First-principles data

## CsRbPdSe2 [Imm2, orthorhombic]
HSE06 results
calculated E_g: 1.82 eV

## SmYNBr3 [C2/m, monoclinic]
HSE06 results
remark: 4f levels left out
calculated E_g: 2.78 eV